Formula & Space group & Case & Functional & Result \\
\hline
Sr6GaRu2O12 & C2/m & at 600 K & r²SCAN & cubic forces at classical thermal displacements percent of harmonic 23; four phonon percent of heat carrying phonons scattering 19 \\
CrSn(PO$_{4}$)$_{2}$ & P2$_{1}$/m & for T = 300 K & r2SCAN+U & cubic forces at classical thermal displacements percent of harmonic 13; four phonon percent of heat carrying phonons scattering 10; tunnelling percent of conductivity 6 \\
Mg$_{2}$FePtO$_{6}$ & R3 & for T = 600 K & r2SCAN+U & cubic forces at classical thermal displacements percent of harmonic 21; four phonon percent of heat carrying phonons scattering 9; tunnelling percent of conductivity 10 \\
orthorhombic SiSe2 & Ibam & at 600 K & r2SCAN+rVV10 & cubic forces at classical thermal displacements percent of harmonic 22; four phonon percent of heat carrying phonons scattering 30; tunnelling percent of conductivity 6 \\